First-principles data

crystal, symmetry, system, functional, remark, result
InY3O6, Cmc21, p-type transport, HSE06+SOC, -, Seebeck coefficient at 300 K (doping 1e+18 per cm³) 709 μV/K; Seebeck coefficient at 300 K (doping 1e+19 per cm³) 510 μV/K; Seebeck coefficient at 300 K (doping 1e+20 per cm³) 313 μV/K; Seebeck coefficient at 300 K (doping 1e+21 per cm³) 127 μV/K
Ca3FeRhO6, R-3c, at 600 K, r2SCAN+U, -, median free path (heat carriers) 6.1 nm; median speed (heat carriers) 3.6 km/s; median lifetime (heat carriers) 1.5 ps
"a-Ti–Bi–Zr–O (22.2 at.% Ti, 11.3 at.% Bi, 1.8 at.% Zr and 64.8 at.% O)", -, -, r2SCAN+rVV10, a learned potential made the glass, density 5.963 g/cm³; Young's modulus 98.0 GPa; mean coordination of the cations 5.84; mean bond length 2.098 Å; formation energy -2.79 eV/atom
perovskite YScO3(110)/β-TeO3(01-12), -, -, r2SCAN+rVV10, -, work of separation 2.72 J/m²; shortest distance across 1.90 Å; interface dipole -5.19 eV
HgTlPF6, Cm, -, HSE, -, theoretical least direct gap 3.95 eV; theoretical band gap with spin-orbit coupling 2.49 eV; theoretical least direct gap with spin-orbit coupling 3.39 eV
quadruple perovskite MnBi2Cs4Cl12, -, -, r2SCAN+U+rVV10 shifted to the HSE06 gap, -, onset of direct absorption at 1 per μm 4.26 eV; theoretical onset above band gap 0.36 eV; onset of direct absorption at 10 per μm 4.66 eV; direct absorption at 589 nm 0.00 per μm; efficiency of an ideal solar cell 0.5 μm thick by direct absorption 0.0 %
AlPtNiMn, I-4m2, -, r²SCAN, -, "electrons per atom (filled shells, Mn 3d) 5.6; band centre from the Fermi level (filled shells, Mn 3d) -3.08 eV; electrons per atom (filled shells, Ni 3d) 8.9; band centre from the Fermi level (filled shells, Ni 3d) -2.26 eV; electrons per atom (filled shells, Pt 5d) 9.0; band centre from the Fermi level (filled shells, Pt 5d) -4.41 eV"
La3SbN2, Pmmn, CB electrons, HSE06+SOC, -, Seebeck coefficient at 600 K (doping 1e+18 per cm³) -64 μV/K; Seebeck coefficient at 600 K (doping 1e+19 per cm³) -232 μV/K; Seebeck coefficient at 600 K (doping 1e+20 per cm³) -104 μV/K
Ti12Sr16O39, P1, -, r2SCAN+U, -, nearest neighbours (Ti–O) 1.77 Å; nearest neighbours (Sr–O) 2.46 Å
Al3PtLa2, R-3m, at a pressure of 2 GPa, HSEsol, without LO-TO splitting, highest zone-center phonon frequency 330 cm-1
ZnCaBaSe3, Cm, -, GGA-PBEsol, doubtful, mean electron effective mass 0.22 m_e
KZnAs, P63/mmc, -, r2SCAN+rVV10, -, vibrational free energy (50 K) 25 meV/atom; vibrational free energy (100 K) 20 meV/atom; vibrational free energy (200 K) -4 meV/atom; vibrational free energy (298 K) -38 meV/atom; vibrational free energy (600 K) -188 meV/atom; vibrational free energy (1000 K) -446 meV/atom
Sn2Rh9Ta, P4/mmm, -, r²SCAN, -, interband ε2 (0.5 eV) 76; interband ε2 (0.75 eV) 57; interband ε2 (1 eV) 49; interband ε2 (1.25 eV) 42; interband ε2 (1.5 eV) 40; interband ε2 (2 eV) 33
I4/mmm TaNi2(112) on Fm-3m BaS(100), -, -, r2SCAN+rVV10, -, shortest distance across 2.44 Å; interface dipole 1.25 eV
"cubic CaTe(100)/β-Ag2MoO4(110) heterojunction, fit 2", -, -, r2SCAN+rVV10 with HSE06 band edges, -, valence offset (film less substrate) 1.22 eV; conduction offset (film less substrate) -0.255 eV
PtNiZrMg, F-43m, -, r²SCAN, -, elastic constant (C11) 182 GPa; elastic constant (C12) 127 GPa; elastic constant (C44) 71.0 GPa